Computed values

| Crystal | Theory | Remark | Result |
|---|---|---|---|
| P-4m2 AlInP2(001) [zincblende (100)] on Pnnm FeP2(101) | r²SCAN+rVV10 | - | work of separation 1.53 J/m²; shortest distance across 2.29 Å; interface dipole -1.08 eV |
| film of InP(110) on CuAlSe2(101) | r²SCAN+rVV10 | - | work of separation 0.867 J/m²; shortest distance across 2.17 Å; interface dipole -0.110 eV |
| film of RbI(100) on t-HfO2(001) | r²SCAN+rVV10 | - | work of separation 0.419 J/m²; shortest distance across 2.97 Å; interface dipole -1.46 eV |
| film of Nd2O2Se(01-11) on SrTiO3(100) | r²SCAN+rVV10 | - | work of separation 1.46 J/m²; shortest distance across 1.98 Å; interface dipole -0.328 eV |
| Be(0001) on Pd-ended PdCoO2(0001) (delafossite structure) | r²SCAN+rVV10 | this method failed its lab check | work of separation 5.55 J/m²; work of adhesion (at most twice the metal's surface energy) 3.99 J/m²; contact angle 0 degrees |
| film of CoGe(110) on ZrSiO4(110) | r²SCAN+rVV10 | this method failed a lab check: work of separation | work of separation 0.77 J/m² |
| film of In(101) on SrMg2As2(0001) | r²SCAN+rVV10 | this method failed a lab check: work of separation | work of separation 0.765 J/m² |
| film of Ag(111) on Ti2AlC(0001) | r²SCAN+rVV10 | - | work of separation 3.29 J/m²; shortest distance across 2.62 Å; contact potential -0.36 eV |
| Ni2Si(101) (Co2Si type)/Li(110) interface | r²SCAN+rVV10 | this method failed its lab check | work of separation 2.55 J/m²; contact angle 0 degrees |
| film of InGaSb2(100) [zincblende (110)] on SnO2(110) | r²SCAN+rVV10 | - | work of separation 0.95 J/m²; shortest distance across 1.93 Å; interface dipole -1.44 eV |
| film of cubic C(100) on TaON(100) | r²SCAN+rVV10 | - | work of separation 2.77 J/m²; shortest distance across 1.42 Å; interface dipole 0.601 eV |
| TiSi-terminated Ti5Si3(0001) (Mn5Si3 type)/Y(0001) interface | r²SCAN+rVV10 | - | work of separation 2.91 J/m²; work of adhesion (at most twice the metal's surface energy) 2.42 J/m²; contact angle 0 degrees; spacing 2.12 Å |
| P21/c MoO2(010) on Pna21 BeSiN2(100) | r²SCAN+rVV10 | this method failed a lab check: work of separation | work of separation 1.98 J/m² |
| film of PbSe(110) on LaYO3(001) | r²SCAN+rVV10 | - | work of separation 1.13 J/m²; shortest distance across 2.27 Å |
| Fm-3m Ag(111) on P6/mmm YSi2(10-11) | r²SCAN+rVV10 | - | work of separation 1.66 J/m²; shortest distance across 2.46 Å; contact potential 0.486 eV |
| film of Sr2Ta2O7(010) on CuInSe2(110) | r²SCAN+rVV10 | - | work of separation 0.669 J/m²; shortest distance across 2.14 Å; interface dipole -1.35 eV |
| film of TaNi3(100) on AlAs(110) | r²SCAN+rVV10 | this method failed a lab check: work of separation | work of separation 2.49 J/m² |
| film of YRh2(111) on Zn(0001) | r²SCAN+rVV10 | - | work of separation 3.15 J/m²; shortest distance across 2.50 Å; contact potential -0.83 eV |
| film of Al2Ge2O7(11-1) on SrP(10-10) | r²SCAN+rVV10 | - | work of separation 1.14 J/m²; shortest distance across 2.39 Å; interface dipole 1.59 eV |
| film of BiO2(111) on ε-GaSe(0001) | r²SCAN+rVV10 | - | work of separation 0.394 J/m²; shortest distance across 3.03 Å; interface dipole 0.861 eV |
| film of KI(100) on cubic C(100) | r²SCAN+rVV10 | - | work of separation 0.36 J/m²; shortest distance across 3.32 Å; interface dipole -0.62 eV |
| film of In(101) on fcc Co(111) | r²SCAN+rVV10 | - | work of separation 2.50 J/m²; shortest distance across 2.56 Å; contact potential -1.17 eV |
| film of SrCaSn(100) on CaIn2P2(0001) | r²SCAN+rVV10 | - | work of separation 1.29 J/m²; shortest distance across 2.81 Å; interface dipole -2.39 eV |
| film of Bi2Se3(0001) on BaWO4(112) | r²SCAN+rVV10 | - | work of separation 0.353 J/m²; shortest distance across 2.86 Å; interface dipole -0.0760 eV |